crystal  space group  functional  cell volume [Å³]  number of formula units Z
NiBe2  Fd-3m  r2SCAN  199.2  8